{"formula": "Lu", "sg": "P63/mmc", "xc": "WC", "conventional cell volume [Å³]": 54.62, "number of atoms in the cell": 2}
{"formula": "C₁₂H₁₅BrN₂O₂", "sg": "P2₁/m", "xc": "r²SCAN+rVV10", "conventional cell volume [Å³]": 553.0, "number of atoms in the cell": 64}
{"formula": "InPbI3", "sg": "Cmcm", "xc": "AM05", "conventional cell volume [Å³]": 800.4, "number of atoms in the cell": 20}
{"formula": "TiSTe", "sg": "C2/m", "xc": "vdW-DF2", "conventional cell volume (12 atoms) [Å³]": 327.2}
{"formula": "RhCu", "sg": "P4/nmm", "xc": "DFT (PBEsol)", "conventional cell volume (4 atoms) [Å³]": 50.24}
{"formula": "Sr₃TiFe₂O₉", "sg": "P4/mmm", "xc": "SevenNet-l3i5 (machine-learned potential)", "conventional cell volume (Z = 1) [Å³]": 181.3}
{"formula": "TaNb5N6", "sg": "Pmm2", "xc": "DFT (PBEsol)", "conventional cell volume (Z = 1) [Å³]": 127.7, "volume per atom [Å³]": 10.65}
{"formula": "W₅MoAl₂", "sg": "P4̄m2", "xc": "PET-OMAD-S (machine-learned potential)", "conventional cell volume [Å³]": 121.3, "number of formula units Z": 1}